Computed values

We ran MS-PBEl on SrMgAgSn2 in F222, #22 and found that its unit cell volume is 533.8 Å³ and its number of formula units Z is 4. We ran rev-vdW-DF2 on Hf2SSe2Te in P3m1 and found that its unit cell volume (6 atoms) is 154.1 Å³.